Within r2SCAN, the 197Au Mössbauer spectrum of Sc3AuN [Pm-3m] is found to have a QS(Au) of 0.00 mm/s.